AuCu4 [I4/mmm], (110) surface, 7.7 Å thick film | HSE06 hybrid DFT | work function: 4.61 eV
magnesium monosulfide [F-43m], S self-interstitial (S_i) | r²SCAN with HSE06 band edges | emission width at 300 K (hole capture at charge -2): 0.52 eV
Li2Mg2Si4O11 [P-1] | r2SCAN meta-GGA | electron Frohlich coupling: 2.71 | electron polaron binding: 197 meV | electron polaron mass: 0.86 m_e | hole Frohlich coupling: 13.2 | mean longitudinal polar phonon: 70 meV
Sr5Ag2O8 [I4/mmm] | r2SCAN meta-GGA | mean electron mass: 0.62 m_e
NbRhIrGa [I-4m2] | r2SCAN meta-GGA | states at the Fermi level: 0.27 per eV per atom
bismuth oxyselenide [I4/mmm], at 5 GPa | HSE06 hybrid DFT | calculated smallest direct gap: 2.344 eV
Zn3Hg2S4Te [Imm2], -1.6% biaxial strain in the (001) plane | mBEEF (remark: doubtful: the gap is so narrow that the bands may be crossed or inverted) | calculated band gap: 0.09 eV
Sc4Ti3WN8 [R-3m] | r2SCAN meta-GGA | states at Fermi level: 0.34 per eV per atom
lithium hypomanganate [Pmn21] | r²SCAN+U | net moment: 0.25 μB/atom
Ca2MgAg3Ga4 [P-4m2] | r2SCAN meta-GGA | field gradient Vzz (Ca): 1.61 ×10²¹ V/m² | field gradient's asymmetry (Ca): 0.26 | quadrupole coupling size (Ca): 1.59 MHz | highest NQR line (Ca): 0.337 MHz | field gradient Vzz (Mg): -0.59 ×10²¹ V/m² | field gradient's asymmetry (Mg): 0.00
stannite copper magnesium tin sulfide | HSE06 hybrid DFT | energy of the cheapest swap of two unlike atoms: 0.30 eV
manganous thiocyanate [C2/m] | r²SCAN+rVV10 | rms displacement along one axis at 0 K (Mn): 0.057 Å | rms displacement along one axis at 0 K (C): 0.067 Å | rms displacement along one axis at 0 K (N): 0.075 Å | rms displacement along one axis at 0 K (S): 0.061 Å